Q: What does AM05 give for body-centered cubic Ti?
A: The unit cell volume is 33.07 Å³ and the number of atoms in the cell is 2.

Task: estimate the rev-vdW-DF2 result for trigonal TaSi5C3Ge3 (space group P3m1).
Answer: unit cell volume 179.7 Å³ and number of formula units Z 1

Task: estimate the DFT-r2SCAN result for hexagonal Be2SiC2 (space group P63mc).
Answer: unit cell volume 84.60 Å³, number of atoms in the cell 10 and volume per atom 8.460 Å³

Task: estimate the r2SCAN+rVV10 result for TaGe2 (space group Cmcm).
Answer: unit cell volume 198.0 Å³ and number of formula units Z 4

Task: estimate the r2SCAN+rVV10 result for orthorhombic Ga2EuSe4 (space group Fddd).
Answer: unit cell volume 5795 Å³ and number of formula units Z 32

Task: estimate the DFT-r2SCAN result for Sc3InO (space group Pm-3m).
Answer: unit cell volume (Z = 1) 87.15 Å³ and volume per atom 17.43 Å³

Q: What does DFT (LDA) give for orthorhombic ZrGeTe4 (space group Cmc21)?
A: The unit cell volume is 664.3 Å³ and the number of atoms in the cell is 24.

Task: estimate the r2SCAN+U result for BaPbSnF6 (space group P4/nmm).
Answer: unit cell volume 312.3 Å³ and number of formula units Z 2